DFT results

According to r2SCAN+rVV10, HoSrCsCl6 in P312, #149 has a hole eff. mass (ab plane) of 15 m0 and a hole effective mass along c of 8.8 m0.